DFT results

With r²SCAN+rVV10, we obtain for AsP (space group P2/m, monoclinic) a modulus of elasticity in shear of 19.8 GPa, a Young modulus of 48.2 GPa, a Poisson ratio of 0.22, a theoretical density of 4.00 g cm⁻³, a bulk modulus of 20.5 GPa and an elastic anisotropy index Aᵁ of 6.5. Calculations on ZrSe2I2 (space group C2/m) (+1% biaxial strain in the (001) plane) with HSE06+D3(BJ) (remark: without LO-TO splitting) yield a top zone-centre optical mode of 332 cm^-1. Calculations on interstitial Mo in WMoS4 (space group Amm2) with DFT-HSE06 yield a (0/+) donor level above the valence band of 1.15 eV, a (0/+) donor level below the conduction band of 0.39 eV, a (-/0) acceptor level above the valence band of 1.44 eV and a (-/0) acceptor level below the conduction band of 0.09 eV. Calculations on the 237Np Mössbauer spectrum of CsPtNpS₃ (space group Cmcm, orthorhombic) with r²SCAN+rVV10 yield a Np isomer shift relative to NpAl₂ of 2 mm/s. With r²SCAN+rVV10, we obtain for Sn2P2O7 (space group P-1) a first-neighbor distance r(P–O) of 1.51 Å and a first-neighbor distance r(Sn–O) of 2.11 Å. Calculations on LiTi₂I₆ (space group P1̄, triclinic) with r²SCAN+U+rVV10 yield a hole DOS mass mdh of 8.8 m_0, an effective DOS Nv (T = 300 K) of 6.6e+20 cm⁻³ and an energy separation to the next valence band of the same spin of 0.04 eV. Calculations on Y₅Ru (space group C2/m, monoclinic) with DFT-r2SCAN yield a DOS(EF) of 0.75 per eV per atom. With Boltzmann equation in r²SCAN, we obtain for Sr₃Bi₄O₉ (space group Cc, monoclinic) (temperature: 300) an average lattice thermal conductivity at 300 K (r2SCAN) of 0.95 W/m·K, a 300 K lattice thermal conductivity (LTC) in the lowest-κ direction from r2SCAN Boltzmann transport calculations of 0.87 W/m·K, a κL anisotropy (max/min) at 300 K from the r²SCAN phonon BTE of 1.22, a mean relative spectral width of the phonon modes at 300 K from Boltzmann transport theory at the r²SCAN level of 5.22 % and a fractional contribution of intermode tunnelling to κph at T = 300 K from the phonon Boltzmann equation in r2SCAN of 53.14 %. Calculations on orthorhombic perovskite NaCoF₃ with r²SCAN+U yield a first-neighbor distance r(Co–F) of 2.04 Å and a first-neighbor distance r(Na–F) of 2.25 Å. With DFT-PBEsol, we obtain for a (110)-oriented CrCo₂Ge Heusler alloy surface (6.0 Å thick layer) a DOS near EF (about ±0.2 eV) of 1.252 states/eV per atom, a spin polarization near EF of 56.91 % and a highest spin moment of any atom of 2.575 μB. With DFT-HSE06, we obtain for monoclinic Na₂B₁₂H₁₂ a high-frequency dielectric constant of 2.66, a refr. index of 1.63, a Δn of 0.033, a normal-incidence reflectance below the band gap of 0.058 and an electronic polarisability of 21.8 Å³ per formula unit. Calculations on hole carriers in scheelite-type NaReO₄ with HSE06 + spin-orbit coupling yield a peak τ-scaled power factor σS²/τ at 300 K of 13 ×10¹⁰ W/(m K² s), a peak τ-scaled power factor σS²/τ at 600 K of 24 ×10¹⁰ W/(m K² s) and a peak τ-scaled power factor σS²/τ at 900 K of 28 ×10¹⁰ W/(m K² s). With DFT-r2SCAN, we obtain for Ba5LaPt4 (space group C2/m) a calculated SOC-corrected band gap of 0.00 eV. Calculations on a F4̄3m InP(100)/P6₃/mmc LaSeF(101̄0) junction with r²SCAN+rVV10 yield a shortest nearest-neighbor distance across the interface of 2.15 Å. With DFT-r2SCAN, we obtain for La₂Zn₁₅Al₂ (space group R3̄m, rhombohedral) a cell volume per atom of 16.4 A^3/atom. Calculations on La₃CoGa₂O₉ (space group P3̄m1, trigonal) with r²SCAN+U yield a density-of-states mass of conduction electrons of 2.1 m_0, an electron effective density of states (Nc) at 300 K of 7.8e+19 cm⁻³, an E_CB2 − E_CB1 of 0.77 eV, a hole effective mass mh* of 6.5 m_0, a hole DOS mass mdh of 19 m_0 and an effective DOS Nv (T = 300 K) of 2.1e+21 cm⁻³. Calculations on senarmontite (Sb₂O₃) with r²SCAN+rVV10 yield a Sb-site Vzz of -38.8 ×10²¹ V/m², an asymmetry parameter of the electric field gradient at Sb of 0.00, a magnitude of the Sb quadrupole coupling constant of 509 MHz, a highest-frequency Sb NQR line of 153 MHz, an O-site Vzz of 9.92 ×10²¹ V/m² and an asymmetry parameter of the electric field gradient at O of 0.73. With r²SCAN with HSE06's shift, we obtain for melt-quenched amorphous B₀.₅₁Al₀.₂₉Si₀.₂O₁.₆ (remark: a learned potential made the glass) a calculated optical band gap (Tauc) of 7.08 eV and a refractive index (633 nm) of 1.514. With DFT-r2SCAN, we obtain for Ba₂NF (space group P3̄m1, trigonal) an E_form of -1.96 eV atom⁻¹. With DFT-r2SCAN, we obtain for Rb₂K₂Zn₂SiGe (space group Cm, monoclinic) (Cm site ordering, fraction of unlike pairs = 67%) a CBM effective mass of 0.86 m_0. Calculations on Ba3Fe2HfO8 (space group P-3m1) with r²SCAN+U yield a convex hull distance ΔE_hull of 65 meV atom⁻¹, a theoretical density of 6.18 g cm⁻³ and a DFT+SOC formation energy of -2.792 eV atom⁻¹. Calculations on SnC₁₄Si (space group R3m, rhombohedral) with SOGGA11 yield a DOS near EF (about ±0.4 eV) of 0.085 states/eV per atom. Calculations on PbCaF₄ (space group I4₁/amd, tetragonal) with DFT-r2SCAN yield a calculated smallest direct gap of 5.395 eV. With HSE06 + spin-orbit coupling, we obtain for Cu₂CdSnSe₂S₂ (space group C2, monoclinic) a 600 K thermoelectric power (TEP) without doping of -464 μV K⁻¹ and a 900 K thermoelectric power (TEP) without doping of -293 μV K⁻¹. Calculations on CuTa₂F₁₂ (space group P1̄, triclinic) with r²SCAN+rVV10 yield an elastic constant C45 of 0.3 GPa, an elastic constant C46 of 2.8 GPa and an elastic constant C56 of -4.4 GPa. Calculations on CaCuSi₂ (space group Cmcm, orthorhombic) with DFT-r2SCAN yield a plasma frequency ωp of 4.93 eV, a square root of the mean-square Fermi velocity of 7.90 ×10⁵ m/s, an electrical resistivity times electron MFP of 17.0 ×10⁻¹⁶ Ω m², a min. plasma freq. of 1.87 eV, a largest intraband plasma frequency of 6.05 eV and a resistivity × MFP along the best axis of 11.5 ×10⁻¹⁶ Ω m². Calculations on Ba2ZnO3 (space group C2/c) (at 300 K) with DFT-r2SCAN yield a cubic force at classical thermal amplitudes (% of harmonic) of 22, a percentage contribution of four-phonon processes to the scattering of heat-carrying phonons of 9 and a percentage contribution of tunneling to thermal conductivity of 21. With r²SCAN+rVV10, we obtain for C₁₆H₁₄CuN₈ (space group P2₁/c, monoclinic) a hole band mass in a direction inclined at 7° to [100] of 38 m_0. With DD-RSH-CAM, we obtain for V on Li's site in LiInMo3O8 (space group P3m1) (remark: further charges may be stable) a (+/2+) double donor level above the valence band of 1.93 eV and a (0/+) donor level above the valence band of 2.62 eV. With r²SCAN+rVV10, we obtain for C₂H₈AgClN₂O₄ (space group P2₁/c, monoclinic) an electron effective mass along the c axis of 0.80 m_0, an electron effective mass along b of 2.0 m_0 and a conduction-band effective mass along the bc-plane normal of 5.8 m_0. With DFT-r2SCAN, we obtain for Hf3TiZn2 (space group P4mm) a N_5d(EF) of Hf in states/(eV·Hf atom) of 0.76, a N_3d(EF) of Ti in states/(eV·Ti atom) of 1.17 and a N_3d(EF) of Zn in states/(eV·Zn atom) of 0.016. Calculations on Hg at the Cu position (Hg_Cu) in Cu₂InGaS₄ (space group I4̄2m, tetragonal) (on 1 of 8 sublattice sites) with DFT-HSE06 yield a calculated largest gap near EF of 1.124 eV and a calculated energy separation between the highest filled and lowest empty states of 0.000 eV.